* RhSnS (#14), (0 1 0) slab, terminated by SnS over Rh: r2SCAN meta-GGA work function 4.68 eV
* Ba3Mn2WO9 (#164), (10-11) slab, terminated by BaO over MnO2: r2SCAN meta-GGA work function 3.00 eV
* NbCuSi (#62), (0 1 3) slab: r2SCAN meta-GGA work function 4.44 eV
* La4ZnGa3 (#139), (0 0 1) slab, terminated by 2 La over 2 Ga: r2SCAN meta-GGA work function 3.18 eV
* HfFeP (#62), (1 1 2) slab, non-spin-polarized: DFT (PBEsol) work function 4.14 eV
* perovskite SmNiO3 (#62), (1 2 1) slab, terminated by O over 4 O and 2 Sm: r2SCAN meta-GGA work function 5.75 eV
* Tm4Ni2InGe4 (#12), (1 0 0) slab, terminated by a half-occupied layer of In over Ge: r2SCAN meta-GGA work function 4.24 eV
* orthorhombic Mn2B (Fddd), (011) surface: r2SCAN meta-GGA work function 4.08 eV
* Sc2Pd6B (R-3m), (11-20) surface: r2SCAN meta-GGA work function 4.52 eV
* Lu2Mg3Pb3 (P63/mcm), (10-13) surface: r2SCAN meta-GGA work function 3.71 eV
* Au3Ag3Al2 (#189), (10-10) slab, film thickness 12.5 Å: r2SCAN meta-GGA work function 4.62 eV
* AgWO3 (#221), (2 2 1) slab: r2SCAN meta-GGA work function 4.44 eV
* Nd3Au3Bi4 (#220), (1 1 0) slab, terminated by NdAu over Bi: r2SCAN+rVV10 work function 4.00 eV
* TiRu6Si5 (#65), (0 1 0) slab, film thickness 6.2 Å: r2SCAN+SOC work function 4.86 eV
* HfSn (#198), (2 0 1) slab: DFT (PBEsol) work function 4.08 eV
* U4Tc7Ge6 (Im-3m), (110) surface, ending in half a plane of Tc over 2 Ge: r2SCAN meta-GGA work function 4.30 eV
* LaYRuCu, (110)-oriented slab, t ≈ 7 Å, outermost Cu atoms replaced with Ni: HSE06 hybrid DFT work function 3.14 eV
* LaIr2SnSb (#129), (1 0 0) slab, film thickness 8.8 Å: DFT-LDA work function 4.26 eV
* TiB (Cmcm), (010) surface: r2SCAN meta-GGA work function 3.36 eV
* Ba2PtScO3 (#129), (0 0 1) slab: r2SCAN meta-GGA work function 1.64 eV
* L12 ScGa3 (#221), (1 1 0) slab, terminated by a half-occupied layer of Ga over ScGa: r2SCAN meta-GGA work function 4.14 eV
* Mo2Cr (#164), (0001) slab, film thickness 7.9 Å: SOGGA work function 3.96 eV
* double perovskite Ba2NiOsO6, (1 0 0) slab, terminated by NiOsO4 over Ba2O2: r2SCAN meta-GGA work function 5.04 eV
* Au2TiAl (#225), (1 0 0) slab, terminated by a half-occupied layer of Au over TiAl: r2SCAN meta-GGA work function 4.70 eV